Computed values

Sn2PO4 in P-3 was studied in r²SCAN+rVV10, where its net moment equals 0.00 μB/formula unit. Heusler Ni2MnGe was studied in GGA-PBE, where its net moment per formula unit equals 3.95 μB. VRe3B2 in Fmm2 was studied in r²SCAN, where its magnetic moment per formula unit equals 0.00 μB. Within GGA-PBEsol, 3R-AgRhO2 is found to have a total spin moment of 0.00 μB per formula unit.